Computed values

1. MgCuBi in P63mc: r²SCAN unit-cell volume (6 atoms) 128.2 Å³
2. Ge2Ga2Se5 in P-3m1, trigonal: rev-vdW-DF2 unit-cell volume (9 atoms) 199.4 Å³
3. FeScSb2O6 in P21/c, monoclinic: r²SCAN+U+rVV10 unit-cell volume (80 atoms) 1119 Å³
4. Ta4NbBi in Amm2, orthorhombic: r²SCAN unit-cell volume 227.3 Å³, number of atoms in the cell 12
5. AgCuMn2Sb2 in P-4m2, tetragonal: PBEsol unit-cell volume 105.6 Å³, number of atoms in the cell 6
6. CdZnSSe in P3m1, trigonal: LDA unit-cell volume (4 atoms) 90.46 Å³, volume per atom 22.61 Å³
7. Sr2HfTiO6 in P4/mmm, tetragonal: PBEsol unit-cell volume 128.4 Å³, number of formula units Z 1
8. β-silicon nitride in P63/m, hexagonal: CHGNet 0.3.0 (machine-learned potential) unit-cell volume (14 atoms) 149.1 Å³
9. RbCaP3O9 in P-6c2: r²SCAN unit-cell volume (28 atoms) 436.2 Å³
10. Ag4Si2SeSTe4 in Cm, monoclinic: PET-MAD-S 1.6 (machine-learned potential) unit-cell volume 660.1 Å³, number of formula units Z 2, volume per atom 27.51 Å³
11. rutile-type zirconia: MACE-MPA-0 (machine-learned potential) unit-cell volume 79.98 Å³, number of atoms in the cell 6
12. Ru11BrClO47 in P1: optB86b-vdW unit-cell volume 954.0 Å³, number of formula units Z 1
13. La3CuAl3Ge2 in P-62m, hexagonal: PET-MAD-S 1.6 (machine-learned potential) unit-cell volume (9 atoms) 204.0 Å³
14. Be27PoS26 in R3m, rhombohedral: r²SCAN unit-cell volume (hexagonal axes, 162 atoms) 2424 Å³, volume per atom 14.96 Å³
15. InHf3N5 in P21/m: r²SCAN unit-cell volume 938.9 Å³, number of formula units Z 8
16. Hf2NiPd3Al2 in P3m1, trigonal: r²SCAN unit-cell volume (Z = 1) 129.6 Å³
17. indium tantalate in P-4m2, tetragonal: SevenNet-0 (machine-learned potential) unit-cell volume 69.08 Å³, number of atoms in the cell 6
18. Al2Si2S5O in Cm, monoclinic: BEEF-vdW unit-cell volume (Z = 2) 357.4 Å³
19. matlockite (PbClF) in P4/nmm: r²SCANh unit-cell volume 122.1 Å³, number of atoms in the cell 6, volume per atom 20.35 Å³
20. Mn3Ga in P63/mmc: PET-OMat-S (machine-learned potential) unit-cell volume 97.01 Å³, number of formula units Z 2, volume per atom 12.13 Å³
21. Sn2SeTe3 in Pm, monoclinic: PET-MAD-S 1.6 (machine-learned potential) unit-cell volume 195.9 Å³, number of formula units Z 1, volume per atom 32.65 Å³
22. Pb2AcAgS4 in Cmcm, orthorhombic: r²SCAN+rVV10 unit-cell volume (Z = 4) 818.6 Å³
23. WSe2 in P-6m2: GFN1-xTB (tight binding) (remark: doubtful: it relaxed to a cell whose proportions differ from the given one's by over 8%) unit-cell volume (9 atoms) 174.8 Å³
24. LiZrIrSi in F-43m, cubic: TM unit-cell volume (Z = 4) 232.7 Å³
25. Ca2WInO6 in Fm-3m, cubic: PBEsol unit-cell volume (Z = 4) 521.6 Å³
26. CoAlCr4S8 in F-43m, cubic: r²SCAN unit-cell volume 981.7 Å³, number of atoms in the cell 56
27. EuSc3O5 in Cmcm, orthorhombic: r²SCAN unit-cell volume (Z = 4) 439.6 Å³, volume per atom 12.21 Å³
28. Ti3Cu2ZnGa6 in Cmmm, orthorhombic: r²SCAN+rVV10 unit-cell volume (24 atoms) 343.0 Å³, volume per atom 14.29 Å³
29. RbAg5F8 in C2/m, monoclinic: r²SCAN unit-cell volume 429.8 Å³, number of atoms in the cell 28, volume per atom 15.35 Å³
30. Al4NPAs2 in I-4, tetragonal: PBE+D4 unit-cell volume 291.6 Å³, number of formula units Z 2
31. GaB2P3 in P3m1: HSE06 unit-cell volume 85.63 Å³, number of formula units Z 1, volume per atom 14.27 Å³
32. SbAlO2S in P4mm, tetragonal: LAK unit-cell volume 75.28 Å³, number of formula units Z 1, volume per atom 15.06 Å³